First-principles data

Within r2SCAN, the Rh_Si–Si_Rh double antisite in ScRh3Si7 [R-3c] (charge: 0) is found to have a total energy change on exchanging the positions of two nearby atoms of 2.25 eV.